First-principles data

orthorhombic CrNbO4 [Cmmm] by r²SCAN → magnetic moment 0.00 μB/atom
tetragonal SrCuSi3 [I4mm] by r²SCAN → magnetic moment 0.00 μB/atom
cubic TiNiSb [F-43m] by GGA-PBE → magnetic moment 0.00 μB/atom
BaAg2Bi2 [P4/nmm] by r²SCAN → magnetic moment 0.00 μB/atom
Rb5TlO4 [Cmc21] by r²SCAN → magnetic moment 0.00 μB/atom
rhombohedral SmLuP2 [R-3m] by r²SCAN (remark: 4f moments left out) → magnetic moment 0.00 μB/atom
tetragonal Cu2ZnGeSe4 [P-42m] by HSEsol → magnetic moment 0.00 μB/atom
NaLiZn2P2 [P63mc] by r2SCAN+rVV10 → magnetic moment 0.00 μB/atom